Crystal  Symmetry  Method  Electron Fröhlich parameter α$_{e}$  Electron polaron stabilization energy [meV]  Effective mass of the electron polaron [m0]  Fröhlich electron-phonon coupling parameter for holes  E$_{bind}$ of the hole polaron [meV]  Polaron mass for holes [m0]
cristobalite-like GeSe$_{2}$  No. 122  r²SCAN+rVV10 and r²SCAN  0.902  20  0.82  0.785  18  0.55
ScNbIr2Sb2  Pmn21, orthorhombic  r2SCAN  0.332  9.4  0.63  0.426  12  0.83